Sr2Ca2MgCdAs2Sb2 (No. 8); DFT (r2SCAN); volume of the conventional unit cell (20 atoms) 592.0 Å³
CuPt-type InAlP2; MS2; unit cell volume (hexagonal axes) 274.8 Å³; number of atoms in the cell 12
Ga2TeS (No. 187); r2SCAN+rVV10; cell volume 207.0 Å³; number of atoms in the cell 8
rubidium sodium silver phosphide RbNa2Ag3P2 (No. 166); hybrid DFT (HSE06); unit cell volume (hexagonal axes, Z = 3) 581.8 Å³
sodium indium arsenide NaInAs (No. 2); PET-OMAD-S (machine-learned potential); unit cell volume (6 atoms) 148.0 Å³
intermetallic ZrVBi (No. 139); HSE12s; unit cell volume 262.7 Å³; number of atoms in the cell 12; volume per atom 21.89 Å³
Ba3SrBi2O (Immm); hybrid DFT (HSE06); volume of the unit cell 500.9 Å³; number of formula units Z 2
Ge3Si (No. 156); TM; volume of the unit cell 86.15 Å³; number of atoms in the cell 4
cobalt platinum nickel germanide CoPtNi2Ge2 (No. 99); DFT (PBEsol); volume of the conventional unit cell 76.00 Å³; number of formula units Z 1
intermetallic Ti4PdCu (No. 97); EAM (force field); cell volume (12 atoms) 202.4 Å³
Cu3AuIn8 (Pm-3m); DFT (PBEsol); cell volume V 253.9 Å³; number of atoms in the cell 12
intermetallic Ag3Cu2 (No. 139); DFT (r2SCAN); cell volume (10 atoms) 149.5 Å³
KAlTe2 (I4/mcm); DFT (PBEsol); unit cell volume (16 atoms) 497.8 Å³
GeSi4 (R3m); GFN1-xTB (tight binding); unit cell volume (hexagonal axes, 30 atoms) 672.2 Å³
Ag5Si (Amm2); HSE12; unit cell volume (12 atoms) 205.2 Å³
copper vanadium oxide Cu5V12O30 (No. 12); DFT (r2SCAN); volume of the conventional unit cell 1064 Å³; number of atoms in the cell 94
lutetium yttrium nitride Lu2YN3 (No. 71); PET-MAD-S 1.6+D3(BJ) (machine-learned potential); volume of the conventional unit cell (12 atoms) 162.0 Å³
Mn5Si4O14 (P-1); r2SCAN+U; volume of the conventional unit cell 292.1 Å³; number of atoms in the cell 23; volume per atom 12.70 Å³
TaV3C2N2 (P3m1); PET-OMAD-S (machine-learned potential); unit cell volume 74.35 Å³; number of atoms in the cell 8
Sc4SiTe3 (No. 221); MACE-MPA-0 (machine-learned potential); volume of the conventional unit cell (8 atoms) 194.2 Å³; volume per atom 24.28 Å³
lead titanium zirconium oxide Pb2TiZrO6 (No. 25); MACE-MPA-0 (machine-learned potential) (remark: doubtful: it relaxed to a cell whose proportions differ from the given one's by over 8%); cell volume V 147.3 Å³; number of formula units Z 1
strontium magnesium silicide SrMgSi4 (No. 191); vdW-DF2; unit cell volume (Z = 1) 128.2 Å³
CdIn2GeN4 (Pmn21); HSE06+D3; volume of the conventional unit cell 222.2 Å³; number of formula units Z 2
thallium yttrium sulfide TlYS2 (No. 164); DFT (r2SCAN); unit cell volume (4 atoms) 106.3 Å³; volume per atom 26.57 Å³
intermetallic AgAuAl (No. 187); DFT (r2SCAN); unit cell volume (3 atoms) 50.52 Å³; volume per atom 16.84 Å³
GeSb2O7 (No. 18); r2SCAN+rVV10; conventional cell volume (80 atoms) 863.2 Å³
intermetallic La2Ag5Cd5 (No. 47); DFT (r2SCAN); volume of the conventional unit cell 270.4 Å³; number of formula units Z 1; volume per atom 22.53 Å³
Ag2PbGeS2Se2 (C2); DFT (PBEsol); volume of the conventional unit cell (Z = 2) 374.0 Å³
indium gallium aluminum phosphide InGa5Al2P8 (No. 8); DFT (PBE); conventional cell volume (32 atoms) 688.5 Å³
Y2Ti3MnAl4C2 (No. 69); MACE-MPA-0 (machine-learned potential) (remark: not the ground state); unit cell volume (48 atoms) 791.7 Å³
La3BiO4S2 (No. 156); r2SCAN+rVV10; unit cell volume (10 atoms) 193.5 Å³
magnesium titanium trioxide perovskite (No. 62); DFT (PBEsol); volume of the conventional unit cell 195.9 Å³; number of formula units Z 4